Simulation summary

Q: What does DFT (r2SCAN) give for the (112̄0) surface plane of Zr₃NbGa₂C₂ (P3m1) (slab thickness = 8.1 Å)?
A: The density of states within about 0.2 eV of the Fermi level is 0.568 states/eV per atom.

Q: What does OFR2 give for Ru₂Nb₂C₃ (C2/m) ((010) biaxial strain, ε = +2%)?
A: The density of states within about 0.2 eV of the Fermi level is 0.406 states/eV per atom.

Task: estimate the DFT-LDA result for Sb₃GaP₄ (P3m1) (in the In₃GaP₄ lattice).
Answer: density of states within about 0.2 eV of the Fermi level 0.410 states/eV per atom

Task: estimate the DFT (r2SCAN) result for Sc4As3 (R-3m) (at 4 GPa).
Answer: density of states within about 0.2 eV of the Fermi level 0.438 states/eV per atom